Calculated properties

Sr2AgIn3Sn4 (space group P-4m2, #115) was studied in DFT (r2SCAN), where its unit cell volume equals 294.9 Å³ and its number of formula units Z equals 1.
Within PET-OMAD-S (machine-learned potential), 211 MAX phase V2AlC is found to have a unit cell volume (8 atoms) of 93.36 Å³.
Ni2PI (space group Cm, #8) was studied in SevenNet-0 (machine-learned potential), where its unit cell volume (8 atoms) equals 141.6 Å³.
Within DFT (PBE), α-Ta2C is found to have a unit cell volume of 41.83 Å³, a number of atoms in the cell of 3 and a volume per atom of 13.94 Å³.
SnSi5C3Ge3 (space group P3m1) was studied in DFT (PBEsol), where its unit cell volume (12 atoms) equals 196.5 Å³.
Sr2RuAlO6 (space group Fm-3m, #225) was studied in SevenNet-0 (machine-learned potential) (remark: not the ground state), where its unit cell volume (40 atoms) equals 472.9 Å³.
Within r2SCAN+rVV10, Rb2Se3 (space group Cmc2_1, #36) is found to have a unit cell volume (20 atoms) of 660.6 Å³.
Within BEEF-vdW, cotunnite-type CaH2 (space group Pnma, #62) is found to have a unit cell volume of 146.6 Å³ and a number of formula units Z of 4.
stetindite (CeSiO4) was studied in DFT (r2SCAN), where its unit cell volume (24 atoms) equals 304.9 Å³.
Within r2SCAN+rVV10, C3H3N3Cl4 (space group C2) is found to have a unit cell volume of 409.0 Å³ and a number of formula units Z of 2.
Hg2Cd4SeTe5 (space group P3m1, #156) was studied in Stillinger-Weber (force field), where its unit cell volume equals 394.6 Å³ and its number of atoms in the cell equals 12.
Ac2MnO4 (space group P4_2/ncm, #138) was studied in DFT (r2SCAN), where its unit cell volume (Z = 4) equals 437.9 Å³ and its volume per atom equals 15.64 Å³.
Cs2NaSbO4 (space group I-4) was studied in DFT (r2SCAN), where its unit cell volume equals 347.0 Å³ and its number of formula units Z equals 2.
Within DFT (r2SCAN), TaNbC (space group Pca2_1, #29) is found to have a unit cell volume of 166.9 Å³, a number of atoms in the cell of 12 and a volume per atom of 13.91 Å³.
Within TPSS, InAg6Al (space group P4/mmm) is found to have a unit cell volume (8 atoms) of 139.1 Å³ and a volume per atom of 17.39 Å³.
TaSe5 (space group Cmcm, #63) was studied in rev-vdW-DF2, where its unit cell volume (24 atoms) equals 593.8 Å³.